compound  space group  method  remark  result
Bi6HfO8(PO4)2  C2, monoclinic  r2SCAN  -  pressure coefficient of the band gap dE_g/dP -10.9 meV/GPa; calculated bandgap volume deformation potential αV 0.62 eV; calculated slope of the minimum direct gap vs. ln(V/V0) 0.62 eV; modulus of hydrostatic compression 57.1 GPa
barium calcium tungstate  I4/m, tetragonal  r2SCAN  -  pressure coefficient of the band gap dE_g/dP 12.6 meV/GPa; calculated bandgap volume deformation potential αV -1.56 eV; calculated slope of the minimum direct gap vs. ln(V/V0) -1.78 eV; modulus of hydrostatic compression 124 GPa
ordered Ge0.0625Si0.9375  P1, triclinic  r2SCAN  -  pressure coefficient of the band gap dE_g/dP -17.4 meV/GPa; calculated bandgap volume deformation potential αV 1.66 eV; modulus of hydrostatic compression 95.5 GPa
Dy3CuSiSe7  P6_3, hexagonal  r2SCAN  4f levels left out  pressure coefficient of the band gap dE_g/dP -59.4 meV/GPa; calculated bandgap volume deformation potential αV 3.54 eV; modulus of hydrostatic compression 59.5 GPa